First-principles data

With r2SCAN+D4, we obtain for spinel mercury chromium sulfide a unit cell volume of 1078 Å³, a number of atoms in the cell of 56 and a volume per atom of 19.25 Å³.

Calculations on orthorhombic lanthanum oxide in Pbcn, orthorhombic with HSE06 hybrid DFT yield a cell volume of 342.5 Å³, a number of formula units Z of 4 and a volume per atom of 17.13 Å³.

With r2SCAN meta-GGA, we obtain for orthorhombic RbAlS2 in Ama2, orthorhombic a unit-cell volume of 506.8 Å³ and a number of formula units Z of 4.

Calculations on cubic Pt6SnSb in Fm-3m, cubic with mBEEF yield a unit cell volume of 506.6 Å³ and a number of atoms in the cell of 32.

Calculations on orthorhombic Zr2HgN in Cmcm, orthorhombic with r2SCAN meta-GGA yield a cell volume (16 atoms) of 269.4 Å³.

With r2SCAN+rVV10, we obtain for monoclinic Na3PaV2Te6 in C2/m, monoclinic a unit cell volume (Z = 2) of 671.5 Å³.

With DFT (PBEsol), we obtain for ScPd2 in Fddd a unit cell volume of 387.9 Å³, a number of formula units Z of 8 and a volume per atom of 16.16 Å³.

Calculations on triclinic CdIBr2 in P-1, triclinic with r2SCAN+rVV10 yield a conventional cell volume of 276.4 Å³ and a number of formula units Z of 2.

Calculations on tetragonal TiSn2O4 in P42/mbc, tetragonal with r2SCANh yield a volume of the conventional unit cell of 428.4 Å³ and a number of formula units Z of 4.

Calculations on tetragonal vanadium monoboride in I41/amd, tetragonal with PET-OMat-S (machine-learned potential) yield a unit cell volume of 145.8 Å³, a number of formula units Z of 8 and a volume per atom of 9.110 Å³.

Calculations on rhombohedral Mg3NbSbO8 in R3m, rhombohedral with r2SCAN+D3(BJ) yield a cell volume (hexagonal axes) of 460.1 Å³ and a number of formula units Z of 3.

With DFT (PBEsol), we obtain for orthorhombic barium zincate in Cmcm, orthorhombic a cell volume (Z = 4) of 242.2 Å³.

Calculations on TaNb in P21/m with HSE06 hybrid DFT yield a cell volume of 72.07 Å³, a number of formula units Z of 2 and a volume per atom of 18.02 Å³.

Calculations on orthorhombic Tl2MgBrCl3 in Immm, orthorhombic with r2SCAN+rVV10 yield a volume of the unit cell (14 atoms) of 401.9 Å³ and a volume per atom of 28.71 Å³.

With DFT (PBEsol), we obtain for monoclinic CaMgNbN3 in C2, monoclinic a cell volume V (24 atoms) of 330.9 Å³.

With AM05, we obtain for Ba5Nb4O15 in P-3m1 a volume of the unit cell of 340.6 Å³ and a number of formula units Z of 1.

Calculations on rhombohedral NaFe2IO6 in R3, rhombohedral with SevenNet-0 (machine-learned potential) yield a volume of the conventional unit cell (hexagonal axes, Z = 3) of 370.9 Å³.

Calculations on PbMgSc2O5 in Cmcm with DFT (PBEsol) yield a volume of the conventional unit cell (36 atoms) of 435.2 Å³.

Calculations on rhombohedral Ge4SSeTe2 in R3m, rhombohedral with rev-vdW-DF2 yield a cell volume (hexagonal axes) of 613.3 Å³ and a number of atoms in the cell of 24.

With r2SCAN meta-GGA, we obtain for monoclinic Ag2MgSiSe3S in Cm, monoclinic a cell volume V (Z = 2) of 387.7 Å³.

With DFT (PBEsol), we obtain for rhombohedral MgB2GeO6 in R-3, rhombohedral a conventional cell volume (hexagonal axes, 30 atoms) of 262.5 Å³.

Calculations on hexagonal Y2AgAlO5 in P-6m2, hexagonal with r2SCAN meta-GGA yield a unit-cell volume of 124.5 Å³ and a number of atoms in the cell of 9.

With PET-MAD-S 1.6 (machine-learned potential), we obtain for triclinic W2MoSi5Ge in P1, triclinic a cell volume V (Z = 1) of 121.8 Å³.

With DFT (PBEsol), we obtain for body-centered cubic potassium (remark: doubtful) a unit cell volume of 141.5 Å³, a number of atoms in the cell of 2 and a volume per atom of 70.76 Å³.

With MS1, we obtain for RhIn in R-3m a conventional cell volume (hexagonal axes, 6 atoms) of 97.97 Å³.

Calculations on post-perovskite calcium iridate with DFT (PBE) yield a unit cell volume of 232.0 Å³ and a number of formula units Z of 4.

With r2SCAN meta-GGA, we obtain for orthorhombic Tm2Pt in Pnma, orthorhombic a cell volume V (Z = 4) of 283.3 Å³.

With PBE+D3(BJ), we obtain for Zr2Se3Te in Cm a volume of the unit cell of 306.4 Å³, a number of formula units Z of 2 and a volume per atom of 25.54 Å³.

Calculations on Cu4MgO3 in P-1 with r2SCAN meta-GGA yield a volume of the unit cell of 188.5 Å³, a number of formula units Z of 2 and a volume per atom of 11.78 Å³.

Calculations on trigonal Ga2AlP3 in P3m1, trigonal with PBEsol+D3(BJ) yield a unit cell volume (Z = 1) of 120.6 Å³ and a volume per atom of 20.11 Å³.

With r2SCAN+rVV10, we obtain for LiTlZrBr6 in P-31c a cell volume V of 577.6 Å³ and a number of atoms in the cell of 18.

Calculations on rhombohedral AgCrTe2 in R3m, rhombohedral with DFT-LDA yield a volume of the conventional unit cell (hexagonal axes) of 296.5 Å³ and a number of formula units Z of 3.